Simulation summary

According to r2SCAN+U, orthorhombic MnErO₃ has a cV(298 K) of 0.361 kJ/(kg K).
According to r2SCAN+SOC, valence-band holes in InMg₂SbO₆ (R3, no. 146) has a peak τ-scaled power factor σS²/τ at 300 K of 28 ×10¹⁰ W/(m K² s), a peak τ-scaled power factor σS²/τ at 600 K of 28 ×10¹⁰ W/(m K² s) and a peak τ-scaled power factor σS²/τ at 900 K of 26 ×10¹⁰ W/(m K² s).
At the HISS level, Al₄PdNiRu₄ (Amm2, no. 38) shows an average volume per atom of 13.1 Å^3/atom.
According to r2SCAN with HSE06 band edges, F on Se's site in LiAsSe2 (Cc) (site 4a at 0.01 0.26 0.52, in the growth that favours it most) has a formation energy (charge +1, Fermi level at VBM) of 0.95 eV and a formation energy (charge 0, Fermi level at VBM) of 2.21 eV.